Simulation summary

## Pd2YCa2 (P4/mbm)
r²SCAN results
E_above_hull: 83 meV/atom
cohesion energy: 3.91 eV atom⁻¹
DOS at EF: 0.64 per eV per atom
bare electronic specific heat coefficient γ: 7.60 mJ/(mol K²)
ρ: 5.11 g/cm3

## Ga3CuIn2O6 (C2/m), -3% equibiaxial strain in (001)
PBEsol+DMFT results
electronic specific-heat coefficient γ: 9.16 mJ/(mol K²)

## Al5Au7Y (Imm2)
r²SCAN results
E_above_hull: 40 meV/atom
cohesion energy: 4.06 eV atom⁻¹
DOS at EF: 0.23 per eV per atom
bare electronic specific heat coefficient γ: 7.2 mJ/(mol K²)
ρ: 11.73 g/cm3
E_form (SOC): -0.536 eV atom⁻¹

## a-Se0.55Ge0.25As0.14Te0.06
r²SCAN+rVV10 results
remark: a learned potential made the glass
S_vib(300 K): 4.88 k_B per atom
zero-point vibrational energy (ZPVE): 27.3 meV/atom

## Ba2Pt4ZnSn3 (P-4m2)
r²SCAN results
E_above_hull: 39 meV/atom
cohesion energy: 4.62 eV atom⁻¹
DOS at EF: 0.52 per eV per atom
bare electronic specific heat coefficient γ: 12.3 mJ/(mol K²)
ρ: 10.4 g/cm3
E_form (SOC): -0.779 eV atom⁻¹

## GaNiNb4 (P4/mcc)
r²SCAN results
E_above_hull: 28 meV/atom
cohesion energy: 5.78 eV atom⁻¹
DOS at EF: 0.76 per eV per atom
bare electronic specific heat coefficient γ: 10.74 mJ/(mol K²)
ρ: 8.46 g/cm3

## ZnRh2Zr (Fm-3m)
PBEsol+DMFT results
electronic specific-heat coefficient γ: 2.484 mJ/(mol K²)

## SiGe (Pmma)
r²SCAN results
lowest Γ-point phonon frequency excluding acoustic modes (imaginary reported as negative): 108.7 1/cm
average linear thermal expansion coefficient at 300 K: 4.245 10⁻⁶/K
thermodynamic Grüneisen parameter γth at 300 K: 0.647
isobaric heat capacity Cp at T = 300 K: 42.90 J/(mol K)
298.15 K entropy: 49.34 J/(mol K)

## NiZn7 (Fm-3m)
PBEsol+DMFT results
electronic specific-heat coefficient γ: 4.384 mJ/(mol K²)

## ordered In0.5Al0.5Sb (P3m1)
PBEsol results
lowest Γ-point phonon frequency excluding acoustic modes (imaginary reported as negative): 36.81 1/cm
average linear thermal expansion coefficient at 300 K: 3.931 10⁻⁶/K
basal-plane linear expansion coefficient α⊥ at 300 K: 3.567 10⁻⁶/K
CTE ∥ c at 300 K: 4.659 10⁻⁶/K
thermodynamic Grüneisen parameter γth at 300 K: 0.458
isobaric heat capacity Cp at T = 300 K: 47.16 J/(mol K)

## VSSe (P3m1)
PBEsol+DMFT results
electronic specific-heat coefficient γ: 13.872 mJ/(mol K²)

## SrIr2PdGa4 (R-3m)
r²SCAN results
E_above_hull: 95 meV/atom
cohesion energy: 4.49 eV atom⁻¹
DOS at EF: 0.37 per eV per atom
bare electronic specific heat coefficient γ: 6.96 mJ/(mol K²)
ρ: 9.84 g/cm3
E_form (SOC): -0.545 eV atom⁻¹

## VPt3 (Pm-3m), +3% uniaxial strain along [001]
PBEsol+DMFT results
electronic specific-heat coefficient γ: 44.16 mJ/(mol K²)

## Nb2TiB2(100) surface (P4/mbm), 12.2 Å thick film
PBEsol+DMFT results
electronic specific-heat coefficient γ: 13.060 mJ/(mol K²)

## Ga2La (P6/mmm), element: Ga
r²SCAN, harmonic results
first phonon band gap edge ratio from r2SCAN (upper/lower, 1 when there is no gap): 1
r2SCAN ZPE: 23.8 meV/atom
vibrational contribution to the entropy at 298 K using the r²SCAN functional: 120.6 J/(mol K)
Ga phonon band center from r2SCAN: 143 1/cm
Ga-sublattice mean force constant at the r2SCAN level: 103 N/m
RMS displacement of Ga along one axis at 0 K (r2SCAN): 0.0469 Å

## W2TiSiC4 (P3m1), +1% biaxial strain in the (0001) plane
PBEsol+DMFT results
electronic specific-heat coefficient γ: 11.696 mJ/(mol K²)